Computed values

Q: What does AMSET without the carriers' screening of phonons (r2SCAN's bands fitted to HSE06's, with spin-orbit coupling) give for YAgMgTe₃ [R3m] (temperature: 600, bands: hse06, carriers: electrons, doping: 19)?
A: The AMSET-calculated electron mobility μe at 600 K is 10 cm²/(V s), the second-best-axis μn at 600 K computed with AMSET is 16 cm²/(V s), the polar optical phonon (POP) fraction of intrinsic electron scattering at 600 K is 96 %, the Fröhlich scattering rate for electrons in the pristine material at 600 K is 224.4 per ps, the electron mobility at n = 10¹⁹ cm⁻³ and 600 K (AMSET) is 9 cm²/(V s) and the electrical conductivity σ calculated with AMSET for 10¹⁹ cm⁻³ electron doping at 600 K is 15 S/cm.